{"compound": "OsRe4C", "space_group": "Pmm2", "system": "compare: mixture", "method": "RPBE", "electronic band gap from the Hammer–Hansen–Nørskov (RPBE) functional [eV]": 0.00}